r²SCAN+rVV10 predicts that C₁₇H₁₅CdNO₆ (C2/c) has a theoretical minimum direct band gap of 3.35 eV.
r²SCAN with HSE06 band edges predicts that the Cu_Zr defect in ZrO₂ (P4₂/nmc) (under the most favorable growth conditions for the defect) has an E_f(q = +1, EF = E_VBM) of 1.99 eV, an E_f(q = -1, EF = E_VBM) of 4.93 eV, an E_f(q = -2, EF = E_VBM) of 6.98 eV and an E_f(q = -3, EF = E_VBM) of 10.73 eV.